Calculated properties

CuGaCl<sub>4</sub> (P-42c, no. 112)
functional: DFT (r2SCAN)
volume of the conventional unit cell: 1244 Å³
number of formula units Z: 4

MnFeCo<sub>3</sub>Ni<sub>3</sub> (P4mm, no. 99)
functional: MACE-MPA-0 (machine-learned potential)
unit cell volume (8 atoms): 90.27 Å³
volume per atom: 11.28 Å³

SnMoS4 (Cm)
functional: SCAN+rVV10
unit cell volume: 247.4 Å³
number of atoms in the cell: 12
volume per atom: 20.62 Å³

Cd<sub>3</sub>SnS<sub>4</sub> (Pm-3m, no. 221)
functional: PET-OMAD-S (machine-learned potential)
unit cell volume: 163.9 Å³
number of atoms in the cell: 8